DFT results

* TcFe₂B (space group I-4): r²SCAN unit-cell volume (32 atoms) 342.7 Å³